## AgAuSe in Cmcm
r2SCAN+rVV10 results
total magnetization per formula unit: 0.00 μ_B

## LaMnNi₄ in Cmmm
r²SCAN results
total magnetic moment: 4.90 μB per formula unit

## MgZnGaS3Cl in P21/m
HSE results
total magnetic moment: 0.00 μB per formula unit

## PbHgO2F2 in Fdd2
r²SCAN results
total spin moment per formula unit: 0.00 μB

## Zr2Co12P7 in P-6
r²SCAN results
total magnetic moment: 7.36 μB per formula unit

## CaCrIrGe₂ in I4̄m2
LDA results
remark: another spin order may be lower
total spin moment: 2.15 μB per formula unit

## CrBiS2 in R-3m
GGA-PBEsol results
magnetic moment: 0.00 μB/formula unit

## NpSb in P4/mmm
PBEsol+SOC results
magnetic moment: 3.95 μB/formula unit

## ThPdAuSi2 in I-4m2
r²SCAN results
total spin moment per formula unit: 0.00 μB

## Ta₂Os₃Ir₃ in P6₃/mmc
GGA-PBE results
net magnetic moment: 0.00 μB per formula unit

## KTl₇U₂O₁₀ in Pm
r²SCAN results
total magnetic moment: 0.00 μB per formula unit

## BeCo₂O₄ in Fd3̄m
r²SCAN results
magnetic moment: 0.00 μB per formula unit

## LaRu₂As₂ in I4/mmm
r²SCAN results
magnetic moment: 0.00 μB/formula unit

## NiSeO₃ in Pnma
r2SCAN+rVV10 results
total magnetic moment per formula unit: 0.00 μB

## Ca2Ni14B in P42/mnm
r²SCAN results
net magnetic moment: 6.18 μB/formula unit

## Sr₁₆Ni₁₅RhO₄₈ in Cm
r2SCAN+U results
remark: the magnetic order is undecided
magnetic moment: 1.00 μB per formula unit

## K₂HgF₆ in P3̄m1
r²SCAN results
net moment: 0.00 μB/formula unit

## Ti₃Au in Cmcm
r²SCAN results
total magnetic moment: 0.00 μB per formula unit

## ScHfP₂ in P4/nmm
r2SCAN+rVV10 results
magnetic moment per formula unit: 0.00 μB

## FeO(OH) in P1
r²SCAN results
total spin moment: 0.00 μB/formula unit

## LuCl3 in P63/mmc
r2SCAN+rVV10 results
net moment per formula unit: 0.00 μB

## CoPd in R3̄m
GGA-PBE results
net moment per formula unit: 2.24 μB

## TiNbCo₁₀ in C2/m
SOGGA11 results
remark: another spin order may be lower
magnetic moment: 9.91 μB/formula unit

## CsTl2NpCl8 in P-1
r2SCAN+rVV10 results
total magnetic moment: 0.00 μB per formula unit

## CoNi3H4 in Pm-3m
r²SCAN results
total magnetization per formula unit: 0.00 μ_B

## La2Ru3CoZn4 in P-4m2
HSE12s results
remark: doubtful; another spin order may be lower
total magnetic moment: 2.16 μB/formula unit

## InAl₂As₃ in Cc
r2SCAN+rVV10 results
magnetic moment: 0.00 μB per formula unit

## Zr2Mn3Ni in R-3m
r²SCAN results
net moment: 7.37 μB/formula unit

## Ta₇Rh₂₃Pt₁₀ in P6̄m2
GGA-PBEsol results
magnetic moment: 0.00 μB/formula unit

## Y₂FeB in R3m
r2SCAN+rVV10 results
magnetic moment: 1.07 μB per formula unit

## Ba₃Zn₆Si₄TeO₂₀ in C2/m
r²SCAN results
total magnetic moment: 0.00 μB per formula unit

## CuHPO3·2H2O in P21/c
r2SCAN+rVV10 results
magnetic moment: 0.00 μB per formula unit